r2SCAN meta-GGA run on Zr4Pt4Si3Ge (Pm) finished: mean separation ⟨d⟩ between silicon and its 9 closest neighbors = 2.672 angstrom, mean separation ⟨d⟩ between germanium and its 9 closest neighbors = 2.712 angstrom